Simulation summary

According to r2SCAN, intermetallic La₆Ir₃In (P2₁/m) has a NN La–Ir separation of 2.80 angstrom and a NN La–In separation of 3.41 angstrom.

According to r2SCAN, intermetallic SrMg₂InSn₂ (P3̄m1) has a NN Mg–Sn separation of 2.95 angstrom, a NN Mg–In separation of 3.08 angstrom and a NN Sr–Sn separation of 3.46 angstrom.

At the r2SCAN level, intermetallic Mg₂HfZr₄ (Cmmm) shows a minimum Hf–Hf interatomic distance of 3.12 angstrom, a minimum Mg–Mg interatomic distance of 3.12 angstrom and a minimum Zr–Zr interatomic distance of 3.12 angstrom.

According to r2SCAN+rVV10, YPo (Fm3̄m) has a NN Y–Po separation of 3.15 angstrom.

According to r2SCAN+U, K3PuSi2O7 (Cmcm) has a NN Si–O separation of 1.62 angstrom, a NN Pu–O separation of 2.36 angstrom and a NN K–O separation of 2.75 angstrom.

At the r2SCAN level, intermetallic Rh₃Ga₅ (P1̄) shows a NN Rh–Ga separation of 2.44 angstrom.

According to r2SCAN+U, RbNa₂Mn₃P₄O₁₄Cl (C2/c) has a NN P–O separation of 1.51 angstrom, a NN Mn–O separation of 2.03 angstrom, a NN Na–O separation of 2.33 angstrom, a NN Mn–Cl separation of 2.56 angstrom and a NN Rb–O separation of 3.13 angstrom.

At the r2SCAN level, NaBiWO₈S (I4̄) shows a NN S–O separation of 1.49 angstrom, a NN W–O separation of 1.78 angstrom, a NN Bi–O separation of 2.38 angstrom and a NN Na–O separation of 2.45 angstrom.

According to r2SCAN+U, CeNb₆Cl₁₈ (cerium niobium chloride) (R3̄) has a NN Nb–Cl separation of 2.44 angstrom and a NN Ce–Cl separation of 2.78 angstrom.

At the r2SCAN level, Ba₃Ru₂IrO₉ (barium ruthenium iridium oxide) (R3̄m) shows a NN Ru–O separation of 1.99 angstrom, a NN Ir–O separation of 2.03 angstrom and a NN Ba–O separation of 2.88 angstrom.

According to r2SCAN, intermetallic Sr₂CuZnGa₂ (Ibam) has a NN Cu–Ga separation of 2.54 angstrom, a NN Zn–Ga separation of 2.62 angstrom and a NN Sr–Zn separation of 3.21 angstrom.

At the r2SCAN level, CeGa2 (P6/mmm) shows a minimum Ga–Ga interatomic distance of 2.46 angstrom and a NN Ce–Ga separation of 3.28 angstrom.

According to r2SCAN+rVV10, CsFeNpS₃ (cesium iron neptunium sulfide) (Cmcm) has a NN Fe–S separation of 2.30 angstrom, a NN Np–S separation of 2.75 angstrom and a NN Cs–S separation of 3.49 angstrom.

At the r2SCAN level, intermetallic Ti₂TaRu₃ (P4/mmm) shows a NN Ti–Ru separation of 2.66 angstrom and a NN Ta–Ru separation of 2.71 angstrom.

At the r2SCAN level, scandium monoarsenide (P6₃/mmc) shows a NN Sc–As separation of 2.77 angstrom.

At the r2SCAN level, Tl3CuZn2F9 (C2/m) shows a NN Cu–F separation of 1.95 angstrom, a NN Zn–F separation of 1.99 angstrom and a NN Tl–F separation of 2.76 angstrom.